{"compound": "Tl5Br4I", "space_group": "I4/mmm", "method": "r²SCAN", "volume of the conventional unit cell [Å³]": 773.7, "number of formula units Z": 2, "volume per atom [Å³]": 38.69}
{"compound": "Na2 O6 Si1 Te1", "space_group": "No. 146", "method": "r²SCAN+rVV10", "unit cell volume (hexagonal axes, 30 atoms) [Å³]": 336.6}
{"compound": "Pt3 Ta1", "space_group": "No. 221", "method": "PBEsol", "unit-cell volume (4 atoms) [Å³]": 61.67, "volume per atom [Å³]": 15.42}
{"compound": "SnHfO3", "space_group": "R3m", "method": "PET-OMAD-S+D3(BJ) (machine-learned potential)", "volume of the unit cell (hexagonal axes, 15 atoms) [Å³]": 206.8, "volume per atom [Å³]": 13.79}
{"compound": "H4 Ir2 La1 Y1", "space_group": "No. 38", "method": "r²SCAN", "volume of the conventional unit cell [Å³]": 210.1, "number of atoms in the cell": 16}
{"compound": "Co1 Mn1 Ti2", "space_group": "No. 123", "method": "SevenNet-l3i5 (machine-learned potential)", "conventional cell volume (4 atoms) [Å³]": 52.68, "volume per atom [Å³]": 13.17}
{"compound": "Ag1 In24 Rh4 Sn4", "space_group": "No. 83", "method": "r²SCAN", "unit cell volume [Å³]": 792.0, "number of formula units Z": 1}
{"compound": "Ag1 Bi2 Cu2 Ni3", "space_group": "No. 25", "method": "PBE", "conventional cell volume (Z = 1) [Å³]": 130.3}